Q: What does DFT (r2SCAN) give for Cs3Rh2F9 in P63/mmc (remark: without LO-TO splitting)?
A: The ω_max(Γ) is 596 cm^-1.